First-principles data

BaAu2SiSe4 (I222) by r2SCAN+rVV10, harmonic → phonon ω<sub>max</sub> (r2SCAN+vdW) 427 cm⁻¹, DFT (r2SCAN) vibrational entropy at T = 298 K 339.2 J/(mol K)
CaAgAl6 (P4/mmm) by DFT-r2SCAN → E_above_hull 40 meV/atom, cohesion energy 3.46 eV/atom, N(E<sub>F</sub>) 0.17 per eV per atom, Sommerfeld constant without mass enhancement 3.20 mJ/(mol K²), mass per unit volume 3.24 g/cm3
Ba<sub>5</sub>SrAg<sub>6</sub> (Cmmm) by DFT-r2SCAN → E_above_hull 43 meV/atom, cohesion energy 2.66 eV/atom, N(E<sub>F</sub>) 0.90 per eV per atom, Sommerfeld constant without mass enhancement 25.4 mJ/(mol K²), mass per unit volume 5.92 g/cm3
Y<sub>2</sub>Mo<sub>2</sub>O<sub>7</sub> (Fd-3m), +1.6% [001] uniaxial strain by PBEsol+DMFT → coefficient of the T-linear term in the electronic heat capacity 130.7 mJ/(mol K²)